Computed values

- Ga4Sn intermetallic in C2/m, #12: DFT-r2SCAN number of 5p electrons per tin atom in filled states 2.0, centroid of the occupied Sn 5p PDOS (EF = 0) -3.32 eV
- Au2GaBi intermetallic in C2/m, #12: DFT-r2SCAN principal EFG component Vzz at the Ga site 6.60 ×10²¹ V/m², asymmetry parameter of the electric field gradient at Ga 0.87, Ga quadrupolar coupling constant CQ (absolute value) 27.3 MHz, highest ν_NQR(Ga) 15.3 MHz, principal EFG component Vzz at the Bi site 9.55 ×10²¹ V/m², asymmetry parameter of the electric field gradient at Bi 0.62
- boron nitride in F-43m, #216, S-vacancy pair (S(N)–v(N)): DFT-HSE06 (remark: S_N–v_N(0) can rearrange into a lower defect; S_N–v_N can rearrange into a lower defect; v_N can rearrange into a lower defect) binding energy of the complex (neutral pair from neutral constituents, > 0 is attractive) 3.37 eV
- Ca4H5Si3B5O20 in P1, #1: DFT-r2SCAN number of 1s electrons per hydrogen atom in filled states 0.3, DOS-weighted average of E − E_VBM over occupied H 1s states -6.46 eV, number of 3p electrons per silicon atom in filled states 0.9, DOS-weighted average of E − E_VBM over occupied Si 3p states -4.54 eV, number of 2p electrons per boron atom in filled states 1.1, DOS-weighted average of E − E_VBM over occupied B 2p states -5.70 eV
- lanthanum iridium oxide LaIr2O6 in P-31m, #162: r²SCAN + SOC local orbital moment on Ir for spin quantisation along the c axis 0.138 Bohr magnetons, Ir orbital magnetic moment (spin quantization axis along [1 −1 0]) 0.198 Bohr magnetons
- MoSi2-type Al2Os: DFT-r2SCAN ratio of bulk to shear moduli (K/G) 1.31, longitudinal wave speed cL 6.51 km s⁻¹, transverse sound velocity 4.01 km s⁻¹, average acoustic velocity 4.42 km s⁻¹, Debye temperature TD 549 K, minimum lattice thermal conductivity 1.4 W/m·K
- 9R-barium ruthenate, +5.4% shear strain between [1-100] and [11-20]: DFT-HSE06 electronic density of states near the Fermi level (within about 0.4 eV) 0.359 states/eV per atom, ΔE vs. the undeformed cell 6.213 meV atom⁻¹, shear stress 2.443 GPa
- Ge2O7S in Pmn21, #31: r²SCAN+rVV10 and r²SCAN elastic stiffness C44 5.7 GPa, elastic stiffness C55 28.6 GPa, elastic stiffness C66 9.3 GPa
- sodium cadmium indium bromide NaCd2InBr6 in R3, #146: MACE-MPA-0 (machine-learned potential) formation energy -1.08 eV per atom
- silver tantalum fluoride AgTaF8 in Cmmm, #65: r²SCAN+rVV10 K0 49 GPa
- RaBaGaTaO6 in F-43m, (110) surface: DFT-r2SCAN surface energy γ 1.11 J/m2
- ZnCu2SiTe2S2 in C2, #5, N atom occupying a Te lattice site, in the growth that favours it most: r²SCAN with HSE06 band edges formation energy at the VBM for charge state 0 3.54 eV, formation energy at the VBM for charge state -1 3.62 eV
- La2CuAl7 intermetallic in P-4m2, #115: DFT-r2SCAN Cu quadrupolar coupling constant CQ (absolute value) 14.9 MHz, highest ν_NQR(Cu) 7.44 MHz
- Sr2MgRh4As3 in C222, Au substituting for Rh (site 2 of 3), 1 in 12: MACE-MPA-0 (machine-learned potential) substitutional energy 1.03 eV
- Hf5Al3N(10-10)/Sc2Te3(001) junction: r²SCAN+rVV10 shortest film–substrate distance 2.76 Å, dipole potential step across the interface 0.20 eV
- barium aluminum arsenide Ba3Al3As5 in R-3c, #167, Ba self-interstitial: DFT-HSE06 (remark: further charges may be stable) charge-state transition level (2+/1+) referenced to the VBM 1.17 eV, charge-state transition level (2+/1+) under the CBM 0.78 eV
- AgInSTe in I212121: r²SCAN+SOC calculated band-gap energy 0.59 eV
- Na5Eu4Si4O16F in I-4: DFT-r2SCAN root-mean-square displacement of sodium along the c axis at 298 K 0.183 Å, square root of the mean-square displacement (MSD) of Na along an axis normal to c at 298 K 0.120 Å, root-mean-square displacement of europium along the c axis at 298 K 0.074 Å, square root of the mean-square displacement (MSD) of Eu along an axis normal to c at 298 K 0.070 Å, root-mean-square displacement of silicon along the c axis at 298 K 0.065 Å, square root of the mean-square displacement (MSD) of Si along an axis normal to c at 298 K 0.073 Å
- ZnMgNI in Pnma, #62: DFT-r2SCAN electron effective mass for density of states calculations 0.25 m_e, effective density of states in the conduction band at 300 K 3.2e+18 per cm³, energy separation to the next conduction band 0.83 eV, valence-band hole effective mass 1.9 m_e, mh* (DOS) 7.0 m_e, valence-band effective DOS at 300 K 4.6e+20 per cm³
- Sr6BiAlB6O18 in R-3, #148: DFT-HSE06 formation energy -2.79 eV per atom
- Sr2Pd3PtAl4 intermetallic in P-4m2, #115: DFT-r2SCAN formation energy -0.83 eV per atom
- alpha-germanium telluride: r²SCAN+D4 formation energy -0.04 eV per atom; vs measured: formation enthalpy = -33.4 kJ/mol (298 K)
- Ti11Ir4Zn9 intermetallic in Cmmm, #65: DFT-r2SCAN formation energy -0.48 eV per atom
- RbZnAlF6 in Imma: DFT-HSE06 calculated band-gap energy 7.38 eV